First-principles data

PBEsol + spin-orbit coupling gives Ir3Ge7-type Mo3Sb7 a maximum phonon energy of 31 meV.
r2SCAN meta-GGA predicts that trigonal TlSb(SO4)2 in P-3, #147 has a distance to the convex hull of 34 meV/atom, a crystal binding energy relative to isolated atoms of 4.14 eV atom⁻¹, a mass density of 4.57 g/cm³ and a formation enthalpy with spin-orbit coupling of -1.345 eV atom⁻¹.
r2SCAN meta-GGA predicts that hexagonal ordered Hf0.5Ti0.5P in P-6m2, #187 has a wavelength of the dip in R(λ) of 420 nm and a R_min at the reflectivity dip of 41 %.
r2SCAN meta-GGA gives hexagonal Li4Ba in P6_3/mmc, #194 a barium 5d density of states at the Fermi energy per eV per barium atom of 1.18.
r2SCAN meta-GGA predicts that monoclinic Li2ZnGeS4 in Pc, #7 has a wavenumber of the most intense Raman band of 367 cm⁻¹, an area fraction of the most intense Raman line in per cent of 18, a Raman efficiency of the strongest peak of 230 ×10⁻⁹ per cm per sr, a Raman efficiency summed over all modes of 1200 ×10⁻⁹ per cm per sr and an average ion-clamped dielectric constant of 4.58.
GGA-PBEsol gives tetragonal NaAgAl2S4 in I-4, #82 a lowest ω_opt(Γ) (< 0 if imaginary) of 56.13 cm⁻¹, a direction-averaged optical dielectric constant of 5.051, a direction-averaged n(0) of 2.248 and a Δn (n_e − n_o) of -0.072.
r²SCAN+rVV10 gives SrGaAs in Pnma a shear modulus of 29.4 GPa, a Young modulus of 73.0 GPa, a Poisson's ratio (μ) of 0.24, a mass density of 5.02 g/cm³, a B of 46.9 GPa and a universal anisotropy factor A_U of 0.19.
r2SCAN meta-GGA predicts that orthorhombic ZrTa2N in Cmmm, #65 has an E_form of -0.85 eV atom⁻¹.